Simulation summary

MoSe₁₀Sn₂Zr₂ in P3m1 | r²SCAN+rVV10 | unit cell volume (Z = 1): 373.4 Å³
BiP₂SbY₄ in P4/mmm | DFT (r2SCAN) | cell volume (Z = 1): 215.5 Å³
O₁₃Sc₂Zr₅ in R3 | DFT (r2SCAN) | cell volume (hexagonal axes): 1378 Å³ | number of formula units Z: 6 | volume per atom: 11.48 Å³
ordered InAs₀.₈Sb₀.₂ in I4̄m2 | r²SCAN+D3(BJ)-ATM | cell volume V (20 atoms): 588.7 Å³
Ag₃Pd₃Sn₂ in Pmm2 | DFT (PBEsol) | conventional cell volume: 134.0 Å³ | number of formula units Z: 1
SrCuSn3 in I4mm | hybrid DFT (HSE06) | unit cell volume (10 atoms): 261.7 Å³
S₂SnZn in C2 | optB88-vdW | unit cell volume: 190.3 Å³ | number of formula units Z: 2
AlGaKNaTe₄ in I222 | DFT (PBE) | unit cell volume: 508.4 Å³ | number of formula units Z: 2
ordered In₀.₂Ga₀.₈P in R3m | hybrid DFT (HSE06) | volume of the unit cell (hexagonal axes): 642.8 Å³ | number of atoms in the cell: 30
Ga₄Se₇Sn in Pc | r²SCAN+rVV10 | unit cell volume: 632.9 Å³ | number of atoms in the cell: 24
Au₃Ho in Pmmn | r²SCANh | unit cell volume (8 atoms): 155.5 Å³ | volume per atom: 19.44 Å³
dittmarite-type H₂KNiO₅P | SevenNet-l3i5 (machine-learned potential) | conventional cell volume: 223.6 Å³ | number of atoms in the cell: 20
LaPtGa2Ge in Fmm2 | DFT (PBEsol) | unit cell volume: 395.6 Å³ | number of formula units Z: 4
ordered Ga₀.₅Al₁.₅NAs in P3m1 | optB88-vdW | volume of the conventional unit cell (8 atoms): 136.9 Å³
F₇RhZn in Imma | DFT (r2SCAN) | volume of the unit cell: 523.4 Å³ | number of formula units Z: 4 | volume per atom: 14.54 Å³
At₂In in Pnna | r²SCAN+rVV10 | volume of the unit cell: 1076 Å³ | number of atoms in the cell: 24
HfSiO4 in P-421m | DFT (PBEsol) | unit-cell volume: 120.7 Å³ | number of atoms in the cell: 12 | volume per atom: 10.06 Å³
GeO₈Si₃ in Cmmm | DFT (PBEsol) | cell volume: 197.7 Å³ | number of formula units Z: 2 | volume per atom: 8.239 Å³
AlPt₄Si₃Y₂ in P4̄m2 | DFT (r2SCAN) | unit cell volume (Z = 1): 173.7 Å³
ScCuSn in P63mc | DFT (PBEsol) | conventional cell volume: 111.1 Å³ | number of formula units Z: 2
Al₆CoCu₃ in P3m1 | r²SCAN+rVV10 | cell volume (10 atoms): 141.0 Å³
BCu₂Pt₆ in Fm3̄m | DFT (r2SCAN) | volume of the conventional unit cell (Z = 4): 506.2 Å³
Sc3CoGa5 in Amm2 | DFT (r2SCAN) | conventional cell volume (Z = 2): 304.4 Å³
HfMoSi in P6̄2m | DFT (r2SCAN) | volume of the conventional unit cell: 147.8 Å³ | number of formula units Z: 3 | volume per atom: 16.42 Å³
NbPd in P4/nmm | PET-MAD-S 1.6 (machine-learned potential) | conventional cell volume: 66.31 Å³ | number of atoms in the cell: 4
inverse spinel In₂MgS₄ in Imma | DFT (PBE) | cell volume V (28 atoms): 639.2 Å³
Al₆Rh₅Ru in Immm | r²SCAN+D3(BJ)-ATM | cell volume (Z = 2): 313.6 Å³
B₆Sb in R3̄m | MACE-MPA-0 (machine-learned potential) | volume of the conventional unit cell (hexagonal axes): 445.2 Å³ | number of formula units Z: 6
Mg2SeTe in R3m | DFT (r2SCAN) | unit-cell volume (hexagonal axes): 357.4 Å³ | number of formula units Z: 3
Nb₂O₇Sr₂ in Cmc2₁ | r²SCAN+D4 | unit cell volume (Z = 4): 605.9 Å³ | volume per atom: 13.77 Å³
HfO₉V₃ in Cc | r²SCAN+U | unit cell volume: 874.1 Å³ | number of atoms in the cell: 52
Fe₂OS₃Zn₂ in C222 | hybrid DFT (HSE06) | unit cell volume (16 atoms): 284.5 Å³